According to PBEsol+DMFT, TiCoPtZn (F-43m) (on the lattice of TiCoNiZn) has an electronic specific-heat coefficient γ of 15.288 mJ/(mol K²). At the r2SCAN meta-GGA level, BaIrSn2 (Cmcm) shows a convex hull distance ΔE_hull of 0.0 meV per atom, an E_coh of 4.53 eV/atom, a N(EF) of 0.43 per eV per atom, a γ_bare of 4.08 mJ/(mol K²), a crystal density of 8.78 g/cc and a formation energy per atom including spin-orbit coupling of -0.602 eV/atom. According to r2SCAN meta-GGA, KNaRhO₃ (C2/m, monoclinic) has a convex hull distance ΔE_hull of 20 meV per atom, an E_coh of 3.98 eV/atom, a N(EF) of 0.06 per eV per atom, a γ_bare of 0.78 mJ/(mol K²) and a crystal density of 4.72 g/cc. At the PBEsol+DMFT level, CuVO3 (Im-3) (-0.8% biaxial strain in the (111) plane) shows an electronic specific-heat coefficient γ of 25.920 mJ/(mol K²). According to r2SCAN meta-GGA, cubic Laves phase EuPt₂ has a S_vib(50 K) of 21.6 J/(mol K), a S_vib(100 K) of 57.3 J/(mol K), a S_vib(200 K) of 103.8 J/(mol K), a S_vib(298 K) of 132.6 J/(mol K), a S_vib(600 K) of 184.2 J/(mol K) and a S_vib(1000 K) of 222.3 J/(mol K). According to PBEsol+DMFT, a (0 0 1) slab of V₂Pt (Fmmm, orthorhombic) (5.9 Å thick film) has an electronic specific-heat coefficient γ of 20.283 mJ/(mol K²). According to r²SCAN+DMFT at 600 K with a fixed double counting, TiTa₅C₃ (C2/m, monoclinic) has a percentage of magnetic-ion-derived states at the poorer edge of the DMFT gap Eg, reported as 0 if Eg is zero or set by a wide band of 0.00 % and an electronic heat capacity coefficient by DMFT of 8.55 mJ/(mol K²). According to r2SCAN meta-GGA, AgAlO₂ (P6₃/mmc, hexagonal) has a S_vib(50 K) of 4.8 J/(mol K), a S_vib(100 K) of 17.2 J/(mol K), a S_vib(200 K) of 44.8 J/(mol K), a S_vib(298 K) of 70.4 J/(mol K), a S_vib(600 K) of 128.8 J/(mol K) and a S_vib(1000 K) of 177.2 J/(mol K). According to r2SCAN meta-GGA, Y₆Se₃S₂ (C2/m, monoclinic) has a convex hull distance ΔE_hull of 7 meV per atom, an E_coh of 5.40 eV/atom, a N(EF) of 0.44 per eV per atom, a γ_bare of 11.6 mJ/(mol K²) and a crystal density of 5.22 g/cc. At the r2SCAN meta-GGA level, Ca2Ag6Ga (R-3m) shows a convex hull distance ΔE_hull of 40 meV per atom, an E_coh of 2.92 eV/atom, a N(EF) of 0.31 per eV per atom, a γ_bare of 6.66 mJ/(mol K²) and a crystal density of 7.10 g/cc. According to PBEsol+DMFT, MgHfNiZn (F-43m, cubic) has an electronic specific-heat coefficient γ of 5.812 mJ/(mol K²). According to r2SCAN meta-GGA, C14 ScFe₂ (P6₃/mmc, hexagonal) has a convex hull distance ΔE_hull of 18 meV per atom, an E_coh of 4.60 eV/atom, a N(EF) of 0.69 per eV per atom, a γ_bare of 4.89 mJ/(mol K²) and a crystal density of 5.93 g/cc. According to r²SCAN+rVV10, hexagonal GaTe (P63/mmc) has a S_vib(50 K) of 14.4 J/(mol K), a S_vib(100 K) of 34.2 J/(mol K), a S_vib(200 K) of 62.8 J/(mol K), a S_vib(298 K) of 81.4 J/(mol K), a S_vib(600 K) of 115.6 J/(mol K) and a S_vib(1000 K) of 140.8 J/(mol K). As measured, GaTe (C2/m) has a standard entropy of 85.4 J/(mol K) (298 K, calorimetry). According to r2SCAN meta-GGA, Sr₂Pt₂In₃ (C2/m, monoclinic) has a convex hull distance ΔE_hull of 52 meV per atom, an E_coh of 3.95 eV/atom, a N(EF) of 0.40 per eV per atom, a γ_bare of 6.51 mJ/(mol K²), a crystal density of 8.69 g/cc and a formation energy per atom including spin-orbit coupling of -0.765 eV/atom. At the PET-OMAD-S (machine-learned potential) level, ordered In₀.₂₅Ga₀.₅Al₀.₂₅As (I-4, tetragonal) shows a lowest zone-centre optic mode frequency (negative when imaginary) of 60.47 cm⁻¹, a mean coefficient of linear thermal expansion at T = 300 K of 5.277 ppm/K, a Grüneisen γ(300 K) of 0.605, a Cp(300 K) of 46.54 J/(mol K) and an entropy at 298.15 K of 68.24 J/(mol K). At the r2SCAN meta-GGA level, U2PS (R-3m) shows a convex hull distance ΔE_hull of 0.0 meV per atom, an E_coh of 5.90 eV/atom, a N(EF) of 0.64 per eV per atom, a γ_bare of 6.04 mJ/(mol K²), a crystal density of 9.95 g/cc and a formation energy per atom including spin-orbit coupling of -1.583 eV/atom.